PET-OMat-S (machine-learned potential) run on Ni3CoCa2P4 (P-4m2) finished: lowest ω_opt(Γ) (< 0 if imaginary) = 111.8 cm-1
PBEsol run on BiLaO2I2 (P4mm) finished: lowest ω_opt(Γ) (< 0 if imaginary) = 40.04 cm-1, average high-frequency dielectric constant = 6.491, Tr(κ_L)/3 at 300 K = 3.061 W/m·K, lattice thermal conductivity perpendicular to the c axis at 300 K = 4.447 W/m·K, κ_ph ∥ c at 300 K = 0.290 W/m·K, average κ_L at 300 K (isotopically pure) = 3.062 W/m·K
PBEsol run on Zn2Cu4Si2Se5S3 (P1), +2.25% shear strain between [001] and [100] finished: lowest ω_opt(Γ) (< 0 if imaginary) = 51.54 cm-1
rVV10 run on NbF2Cl2 (P2/c), at 4.5 GPa finished: lowest ω_opt(Γ) (< 0 if imaginary) = 69.81 cm-1